Computed values

1. Pb2Sn2HgS5 (Cm), (010) surface, 6.2 Å film: r2SCAN+SOC (remark: doubtful: it includes the strain energy of another functional's geometry) surface energy 0.3 J/m²
2. Fe5Ga2Si (#139): SevenNet-0 (machine-learned potential) volume 12 Å³ per atom
3. RbTaSe2 (#187): PBEsol lowest optical phonon at the zone centre (negative if imaginary) 73.45 cm⁻¹
4. BaNi2P2 (#139): r2SCAN shear modulus 41 GPa, Young's modulus 105 GPa